Q: What does LDA give for scheelite-type AgTcO4 [I41/a]?
A: The unit cell volume (Z = 4) is 296.3 Å³ and the volume per atom is 12.35 Å³.

Task: estimate the r²SCAN result for Sr5PdAg2 [Pbam].
Answer: unit cell volume (16 atoms) 565.8 Å³